First-principles data

* Zr3AlN (space group Cmcm): r2SCAN absorption of a small sphere in water (400 to 700 nm) 16 μm²/μm³, absorption of a small sphere in water (700 to 1350 nm) 6.1 μm²/μm³
* La3NTeSe (space group P21/m): r2SCAN+rVV10 absorption of a small sphere in water (400 to 700 nm) 11 μm²/μm³, absorption of a small sphere in water (700 to 1350 nm) 17 μm²/μm³
* Ir2PdZn6 (space group P-31m): r2SCAN absorption of a small sphere in water (400 to 700 nm) 21 μm²/μm³, absorption of a small sphere in water (700 to 1350 nm) 6.5 μm²/μm³
* LaAu3Zn9 (space group C2/m): r2SCAN absorption of a small sphere in water (400 to 700 nm) 19 μm²/μm³, absorption of a small sphere in water (700 to 1350 nm) 3.3 μm²/μm³
* ZrSiAs2 (space group Pm): r2SCAN absorption of a small sphere in water (400 to 700 nm) 7.4 μm²/μm³, absorption of a small sphere in water (700 to 1350 nm) 2.3 μm²/μm³
* Y2Pd3CuAl4 (space group P-4m2): r2SCAN absorption of a small sphere in water (400 to 700 nm) 36 μm²/μm³, absorption of a small sphere in water (700 to 1350 nm) 4.1 μm²/μm³
* SnBi3 (space group Pmm2): r2SCAN+rVV10 absorption of a small sphere in water (400 to 700 nm) 6.4 μm²/μm³, absorption of a small sphere in water (700 to 1350 nm) 1.7 μm²/μm³
* Sc6MnGa2 (space group P-62m): r2SCAN absorption of a small sphere in water (400 to 700 nm) 19 μm²/μm³, absorption of a small sphere in water (700 to 1350 nm) 6.7 μm²/μm³
* CaMgZn4 (space group F-43m): r2SCAN absorption of a small sphere in water (400 to 700 nm) 8.8 μm²/μm³, absorption of a small sphere in water (700 to 1350 nm) 3.5 μm²/μm³
* K3Au2 (space group Immm): r2SCAN absorption of a small sphere in water (400 to 700 nm) 16 μm²/μm³, absorption of a small sphere in water (700 to 1350 nm) 18 μm²/μm³
* Mg2Pd5InSi2 (space group P4/mbm): r2SCAN absorption of a small sphere in water (400 to 700 nm) 24 μm²/μm³, absorption of a small sphere in water (700 to 1350 nm) 5.5 μm²/μm³
* V4Mo2Ru3 (space group P-3m1): r2SCAN absorption of a small sphere in water (400 to 700 nm) 8.0 μm²/μm³, absorption of a small sphere in water (700 to 1350 nm) 2.8 μm²/μm³